Calculated properties

1. BiCu₂I₂ (P3̄m1): r²SCAN+rVV10 formation energy -0.1 eV per atom